Simulation summary

YSc₂AuO (space group P4/mmm)
functional: r²SCAN
unscreened plasma energy of the conduction electrons: 2.67 eV
minimum principal-axis bare plasma energy ħω_p,min: 2.61 eV
lowest plasmon energy: 13.24 eV
solar absorptance at zero transmittance: 50 %
daylight transmittance of a 10 nm film: 28 %
hyperbolic bandwidth: 0.00 eV

ScFe₅ (space group F-43m)
functional: r²SCAN
unscreened plasma energy of the conduction electrons: 3.67 eV
lowest plasmon energy: 9.51 eV
LSPR quality factor −ε′/ε″ (λ = 633 nm): 0.27
solar absorptance at zero transmittance: 39 %
daylight transmittance of a 10 nm film: 22 %
average interband ε₂ between 800 and 2500 nm: 44

Ba₂Zn₂Al₃ (space group C2/m)
functional: r²SCAN
unscreened plasma energy of the conduction electrons: 3.31 eV
minimum principal-axis bare plasma energy ħω_p,min: 1.76 eV
lowest plasmon energy: 10.16 eV
solar absorptance at zero transmittance: 46 %
daylight transmittance of a 10 nm film: 31 %
hyperbolic bandwidth: 0.00 eV

ScPd₈Bi₂ (space group C2/m)
functional: r²SCAN
unscreened plasma energy of the conduction electrons: 3.38 eV
minimum principal-axis bare plasma energy ħω_p,min: 2.96 eV
LSPR quality factor −ε′/ε″ (λ = 633 nm): 0.15
solar absorptance at zero transmittance: 39 %
daylight transmittance of a 10 nm film: 21 %
hyperbolic bandwidth: 0.00 eV

cubic antiperovskite Ni₃CuN
functional: r²SCAN
unscreened plasma energy of the conduction electrons: 3.95 eV
lowest plasmon energy: 12.33 eV
LSPR quality factor −ε′/ε″ (λ = 633 nm): 0.14
solar absorptance at zero transmittance: 46 %
daylight transmittance of a 10 nm film: 49 %
average interband ε₂ between 800 and 2500 nm: 34

ZrTi₇N₈ (space group Fm-3m)
functional: r²SCAN
unscreened plasma energy of the conduction electrons: 7.22 eV
lowest plasmon energy: 2.75 eV
extent of the optically clear region above the plasmon energy: 0.00 eV
LSPR quality factor −ε′/ε″ (λ = 633 nm): 4.1
solar absorptance at zero transmittance: 23 %
daylight transmittance of a 10 nm film: 72 %

Y4Mg3Co (space group P4/mmm)
functional: r²SCAN
unscreened plasma energy of the conduction electrons: 3.17 eV
minimum principal-axis bare plasma energy ħω_p,min: 2.39 eV
lowest plasmon energy: 11.74 eV
LSPR quality factor −ε′/ε″ (λ = 633 nm): 0.12
solar absorptance at zero transmittance: 44 %
daylight transmittance of a 10 nm film: 32 %

Ti₂PdPt (space group P4/mmm)
functional: r²SCAN
unscreened plasma energy of the conduction electrons: 5.14 eV
minimum principal-axis bare plasma energy ħω_p,min: 4.78 eV
lowest plasmon energy: 11.74 eV
LSPR quality factor −ε′/ε″ (λ = 633 nm): 0.39
solar absorptance at zero transmittance: 38 %
daylight transmittance of a 10 nm film: 27 %

Mg2Rh5SnB2 (space group P4/mbm)
functional: r²SCAN
unscreened plasma energy of the conduction electrons: 2.76 eV
minimum principal-axis bare plasma energy ħω_p,min: 2.47 eV
lowest plasmon energy: 16.91 eV
solar absorptance at zero transmittance: 47 %
daylight transmittance of a 10 nm film: 26 %
hyperbolic bandwidth: 0.00 eV

HfZr₃Ge₂C₂ (space group P3m1)
functional: r²SCAN
unscreened plasma energy of the conduction electrons: 4.54 eV
minimum principal-axis bare plasma energy ħω_p,min: 3.57 eV
lowest plasmon energy: 18.95 eV
solar absorptance at zero transmittance: 46 %
daylight transmittance of a 10 nm film: 23 %
hyperbolic bandwidth: 0.00 eV

NbMnRuZn (space group F-43m)
functional: r²SCAN
unscreened plasma energy of the conduction electrons: 2.66 eV
lowest plasmon energy: 15.39 eV
solar absorptance at zero transmittance: 42 %
daylight transmittance of a 10 nm film: 14 %
average interband ε₂ between 800 and 2500 nm: 37

La₆As₃TeS₂ (space group C2/m)
functional: r²SCAN+rVV10
unscreened plasma energy of the conduction electrons: 3.78 eV
minimum principal-axis bare plasma energy ħω_p,min: 3.58 eV
lowest plasmon energy: 1.45 eV
extent of the optically clear region above the plasmon energy: 0.48 eV
solar absorptance at zero transmittance: 59 %
daylight transmittance of a 10 nm film: 63 %

BiInS2 (space group R-3m)
functional: r²SCAN+rVV10
unscreened plasma energy of the conduction electrons: 4.45 eV
minimum principal-axis bare plasma energy ħω_p,min: 0.79 eV
lowest plasmon energy: 1.64 eV
threshold photon energy ħω_ib for interband absorption: 1.69 eV
extent of the optically clear region above the plasmon energy: 0.04 eV
solar absorptance at zero transmittance: 51 %

Sc₆Si₂Se₃S (space group C2/m)
functional: r²SCAN
unscreened plasma energy of the conduction electrons: 3.81 eV
minimum principal-axis bare plasma energy ħω_p,min: 3.34 eV
lowest plasmon energy: 17.77 eV
solar absorptance at zero transmittance: 58 %
daylight transmittance of a 10 nm film: 40 %
hyperbolic bandwidth: 0.00 eV

Y₂Pd₄ZnGe₃ (space group P-4m2)
functional: r²SCAN
unscreened plasma energy of the conduction electrons: 4.47 eV
minimum principal-axis bare plasma energy ħω_p,min: 3.47 eV
lowest plasmon energy: 14.85 eV
LSPR quality factor −ε′/ε″ (λ = 633 nm): 0.35
solar absorptance at zero transmittance: 38 %
daylight transmittance of a 10 nm film: 39 %

LaNiCuGaSn (space group P4/nmm)
functional: r²SCAN
unscreened plasma energy of the conduction electrons: 4.48 eV
minimum principal-axis bare plasma energy ħω_p,min: 3.67 eV
lowest plasmon energy: 13.27 eV
LSPR quality factor −ε′/ε″ (λ = 633 nm): 0.24
solar absorptance at zero transmittance: 42 %
daylight transmittance of a 10 nm film: 35 %